DFT results

We ran rVV10+U on I$_3$Pu in Cmcm and found that its magnetization M is 1.25 μB/atom.

We ran DFT (r2SCAN) on Cd$_3$IrO$_6$ in P2$_1$/c and found that its magnetization M is 0.00 μB/atom.

We ran r²SCAN+U on Cr$_2$CsO$_8$Th in P-1 and found that its magnetization M is 0.00 μB/atom.

When Co2Ga3 in P-3m1 is calculated with DFT (r2SCAN), the magnetization M is 0.26 μB/atom.

We ran r²SCAN+rVV10 on K$_4$Np$_3$S$_8$Y in R-3m and found that its magnetization M is 0.75 μB/atom.

When Co$_2$GaNNi in P4/mmm is calculated with DFT (r2SCAN), the magnetization M is 0.43 μB/atom.

When AsBaBiF$_5$PbTl in Pmn2$_1$ is calculated with rev-vdW-DF2, the magnetization M is 0.00 μB/atom.

We ran DFT (r2SCAN) on O$_6$Si$_2$V in C2/c and found that its magnetization M is 0.11 μB/atom.

We ran r²SCAN+D4 on PtTe$_4$ in R-3m and found that its magnetization M is 0.00 μB/atom.

When BaCu$_2$F$_8$Rb in I-4 is calculated with DFT (r2SCAN), the magnetization M is 0.08 μB/atom.

When Li3BiMnO6 in C2 is calculated with r²SCAN+U, the magnetization M is 0.00 μB/atom.

When Al$_3$Nb in Pm-3m is calculated with DFT (r2SCAN), the magnetization M is 0.00 μB/atom.